Computed values

KAs4O6Br in P6/mmm, at 300 K / r2SCAN+rVV10 / cutoff frequency for 50% of the phonon heat transport in 100 nm grains 103 cm^-1 / cutoff frequency for 90% of the phonon heat transport in 100 nm grains 233 cm^-1
ZnCo$_{2}$F$_{6}$ in P-31m, trigonal, at 300 kelvin / r2SCAN+U / cutoff frequency for 50% of the phonon heat transport in 100 nm grains 88 cm^-1 / cutoff frequency for 90% of the phonon heat transport in 100 nm grains 225 cm^-1
BiFeSbO$_{6}$ in P312, trigonal, at 600 kelvin / r2SCAN+U / cutoff frequency for 50% of the phonon heat transport in 100 nm grains 68 cm^-1 / cutoff frequency for 90% of the phonon heat transport in 100 nm grains 276 cm^-1
Y$_{3}$TaO$_{7}$ in P-1, triclinic, at 300 kelvin / r²SCAN / cutoff frequency for 50% of the phonon heat transport in 100 nm grains 68 cm^-1 / cutoff frequency for 90% of the phonon heat transport in 100 nm grains 335 cm^-1
Ga$_{2}$SiS in I-42d, tetragonal, at 600 kelvin / r²SCAN / cutoff frequency for 50% of the phonon heat transport in 100 nm grains 64 cm^-1 / cutoff frequency for 90% of the phonon heat transport in 100 nm grains 128 cm^-1
VBr2 in P-3m1, at 300 K / r2SCAN+U+rVV10 / cutoff frequency for 50% of the phonon heat transport in 100 nm grains 65 cm^-1 / cutoff frequency for 90% of the phonon heat transport in 100 nm grains 109 cm^-1
OsSbSe in P2$_{1}$/c, monoclinic, at 300 kelvin / r²SCAN / cutoff frequency for 50% of the phonon heat transport in 100 nm grains 90 cm^-1 / cutoff frequency for 90% of the phonon heat transport in 100 nm grains 155 cm^-1
K$_{2}$SrV$_{4}$O$_{12}$ in P4/nbm, tetragonal, at 300 kelvin / r²SCAN / cutoff frequency for 50% of the phonon heat transport in 100 nm grains 59 cm^-1 / cutoff frequency for 90% of the phonon heat transport in 100 nm grains 319 cm^-1